Computed values

| formula | space group | functional | remark | result |
|---|---|---|---|---|
| Li3In2(PO4)3 | R-3 | DFT (r2SCAN) | - | volume of the conventional unit cell (hexagonal axes, Z = 6) 1471 Å³; volume per atom 12.26 Å³ |
| Ag2As2Ce | P-3m1 | PET-OMat-S+D3(BJ) (machine-learned potential) | - | unit-cell volume 106.4 Å³; number of formula units Z 1; volume per atom 21.28 Å³ |
| C2Ga2Ta5Ti | Amm2 | SCAN+rVV10 | - | cell volume (Z = 2) 284.2 Å³ |
| MoPd2Ti3 | Cmmm | DFT (r2SCAN) | - | cell volume V (24 atoms) 373.0 Å³; volume per atom 15.54 Å³ |
| Al2BaGe2 | I4/mmm | DFT (r2SCAN) | - | unit cell volume (Z = 2) 237.9 Å³; volume per atom 23.79 Å³ |
| YIrGe2 | Cmcm | DFT-PBEsol | - | conventional cell volume 304.2 Å³; number of formula units Z 4; volume per atom 19.01 Å³ |
| Mo2SiGe3 | Pm | DFT-PBEsol | - | unit-cell volume 181.2 Å³; number of formula units Z 2 |
| Cu2NiO2 | R-3m | DFT (r2SCAN) | doubtful | volume of the conventional unit cell (hexagonal axes) 146.2 Å³; number of atoms in the cell 15; volume per atom 9.744 Å³ |
| CaF2-type cobalt disilicide | - | DFT (r2SCAN) | - | unit cell volume (12 atoms) 151.6 Å³ |
| Ge8S3Se4Te | P4/mmm | PET-MAD-S 1.6 (machine-learned potential) | - | unit cell volume 353.8 Å³; number of formula units Z 1; volume per atom 22.11 Å³ |
| PbCr2S4 | Fd-3m | DFT (r2SCAN) | - | conventional cell volume (Z = 8) 1219 Å³; volume per atom 21.77 Å³ |
| I6Rb2Se | Fm-3m | PET-MAD-S 1.6 (machine-learned potential) | - | volume of the conventional unit cell 1505 Å³; number of formula units Z 4 |
| yttrium orthoniobate | P21 | DFT-PBE | - | conventional cell volume 147.0 Å³; number of formula units Z 2; volume per atom 12.25 Å³ |
| Al3IrZr2 | P63/mmc | DFT (r2SCAN) | - | unit cell volume (12 atoms) 204.4 Å³ |
| ScRe2 | P63/mmc | DFT (r2SCAN) | - | conventional cell volume (12 atoms) 205.4 Å³ |
| CsSnTe3 | P-1 | PET-OMat-S (machine-learned potential) | - | unit-cell volume 461.2 Å³; number of formula units Z 2; volume per atom 46.12 Å³ |